DFT results

With r²SCAN+rVV10, we obtain for As2O2Te (I4/mmm) a unit cell volume (10 atoms) of 156.3 Å³ and a volume per atom of 15.63 Å³. Calculations on Cu₂ZnO₄ (I4₁/amd) with SevenNet-0 (machine-learned potential) yield a unit cell volume (28 atoms) of 326.6 Å³. Calculations on Ga₄PAs₃ (P4̄3m) with GFN1-xTB (tight binding) yield a unit cell volume (8 atoms) of 188.9 Å³. Calculations on NiSe₄ (P2₁) with r²SCAN+rVV10 yield a unit cell volume of 1759 Å³ and a number of atoms in the cell of 80. Calculations on SrAuSF (P4/nmm) with r²SCAN+SOC yield a unit cell volume of 149.0 Å³ and a number of formula units Z of 2. With WC, we obtain for HgGeH6 (Fm-3m) a unit cell volume of 387.9 Å³ and a number of formula units Z of 4. Calculations on Cs₅Ru₂O₉ (C222₁) with r²SCAN yield a unit cell volume of 1599 Å³, a number of formula units Z of 4 and a volume per atom of 24.98 Å³. With r²SCAN, we obtain for Ti₃CoSi₂ (Pnnm) a unit cell volume (Z = 2) of 169.9 Å³. With r²SCAN, we obtain for AuMg (P63/mmc) a unit cell volume of 82.37 Å³, a number of formula units Z of 2 and a volume per atom of 20.59 Å³. With PBEsol, we obtain for 4H-Si (P63/mmc) a unit cell volume (8 atoms) of 160.4 Å³ and a volume per atom of 20.05 Å³. Calculations on Pb₂TiNbO₆ (P4/mmm) with PBEsol yield a unit cell volume of 126.4 Å³ and a number of formula units Z of 1. With SevenNet-0 (machine-learned potential), we obtain for TaW2CN2 (Cm) a unit cell volume (Z = 2) of 128.0 Å³.